zirconium-nickel amorphous alloy (66 at.% Zr and 34 at.% Ni)
functional: r²SCAN
remark: a learned potential made the glass; this method failed its lab check
thermal conductivity κ at 600 K: 9.79 W/(m K)

nickel-tantalum-boron amorphous alloy (65 at.% Ni, 30 at.% Ta and 5 at.% B)
functional: r²SCAN
remark: a learned potential made the glass; some cells are partly ordered; this method failed its lab check
thermal conductivity κ at 600 K: 9.52 W/(m K)